## cubic BAs, (Vac_As + Be_B) complex
DFT-r2SCAN results
remark: Be_B–v_As(-1) can rearrange into a lower defect; Be_B–v_As can rearrange into a lower defect
transition level above valence band (0/-1): 0.76 eV

## weberite Na2NiCrF7
r2SCAN+U results
remark: has imaginary modes
most imaginary phonon frequency: -38 cm-1
highest phonon frequency: 647 cm-1
highest longitudinal phonon frequency at gamma: 639 cm-1

## SrNiF6 [R-3m, rhombohedral]
r2SCAN+U results
quadrupole coupling size (Ni): 2.93 MHz
highest NQR line (Ni): 1.46 MHz
field gradient Vzz (F): 22.0 ×10²¹ V/m²
field gradient's asymmetry (F): 0.23

## SnO(SeO3) [Ima2, orthorhombic]
DFT-r2SCAN results
mean phonon frequency (Sn): 206 cm-1
mean phonon frequency (Se): 260 cm-1
mean phonon frequency (O): 437 cm-1

## Ba2Se3 [C2/m, monoclinic]
r2SCAN+rVV10 shifted to the HSE06 gap results
calculated onset above band gap: 0.28 eV
onset of direct absorption at 10 per μm: 2.75 eV
direct absorption at 589 nm: 0.00 per μm
efficiency of an ideal solar cell 0.5 μm thick by direct absorption: 14.1 %

## Hg6Si2O7 [C2/m]
DFT-r2SCAN results
formation energy: -1.41 eV per atom

## Al2Mo3O12 [Pbcn], C on O's site, site 8d at 0.02 0.18 0.42
r2SCAN with HSE06 band edges results
remark: further charges may be stable
emission width at 300 K (electron capture at charge +2): 0.70 eV

## Ag2B2SeS3 [C2, monoclinic], small hole polaron
DFT-r2SCAN results
remark: no self-trapped carrier was found
trapping energy: 0.00 eV

## CePaS4 [I41/amd, tetragonal]
DFT-r2SCAN results
electron mass (in the ab plane): 5.0 m_e
electron mass (along c): 7.8 m_e

## Zr2TaNbGe2 [Immm, orthorhombic]
DFT-r2SCAN results
resistivity at 300 K (a): 15 μΩ cm
resistivity at 300 K (b): 15 μΩ cm
resistivity at 300 K (c): 27 μΩ cm

## double perovskite Sr2LaBiO6
DFT-HSE06 results
calculated least direct gap: 3.87 eV
calculated band gap with spin-orbit coupling: 3.49 eV

## K3In3RuO8 [R-3m]
DFT-r2SCAN results
electron density of states mass: 10 m_e
effective density of conduction states at 300 K: 7.9e+20 per cm³
distance to the next conduction band of its spin: 0.00 eV
distance to the conduction bottom of the other spin: 1.11 eV
hole mass: 9.7 m_e
hole density of states mass: 11 m_e

## LiCa2NS [P4/mmm, tetragonal]
DFT-r2SCAN results
volume: 17.7 Å³ per atom

## AgSeCN [R3m]
DFT-HSE06 results
volume: 26.4 Å³ per atom

## TiSiO4 [I41md, tetragonal]
AM05 results
hole mass (harmonic mean over directions): 1.547 m_e

## hexagonal NbAu2(11-20) on top of cubic CuI(100), fit 2
r2SCAN+rVV10 with HSE06 band edges results
remark: this method failed a lab check: a barrier's change between two metals on one substrate
electron barrier: 1.87 eV
hole barrier: 0.684 eV

## Ge7STe6 [R-3m], on the lattice of Sn7STe6
DFT-r2SCAN results
lowest optical phonon at the zone centre (negative if imaginary): -172.1 cm⁻¹

## FeInF3 [I4/mcm, tetragonal]
r2SCAN+U results
hole mass (along c): 45 m_e

## MgZn3O4 [P-43m]
DFT-PBEsol results
lowest optical phonon at the zone centre (negative if imaginary): 127.2 cm⁻¹
mean lattice thermal conductivity at 300 K: 33.30 W/(m K)
mean lattice thermal conductivity at 300 K with a single isotope of each element: 36.27 W/(m K)

## KAgPaTe3 [Cmcm]
r2SCAN+rVV10 results
volume: 33.0 Å³ per atom

## Y2Cu5Zn12 [R-3m, rhombohedral]
DFT-r2SCAN results
states at the Fermi level per eV per atom of its element (Y 4d): 1.14
states at the Fermi level per eV per atom of its element (Cu 3d): 0.096
states at the Fermi level per eV per atom of its element (Zn 3d): 0.010

## HfZrSn [P4/nmm, tetragonal], Ge_Sn defect, 1 of 8 replaced
PET-MAD-S 1.6 (machine-learned potential) results
substitution energy: -0.51 eV

## tetragonal CsAuI3 perovskite [I4/mmm, tetragonal]
r2SCAN+rVV10 results
mean on site force constant (Cs): 12 N/m
mean on site force constant (Au): 126 N/m
mean on site force constant (I): 56 N/m

## Rb2Cm3O6 [C2/m, monoclinic]
DFT-r2SCAN results
net moment: 20 μB per formula unit
magnetisation: 1.07 T
spin polarisation at Fermi level: 100 %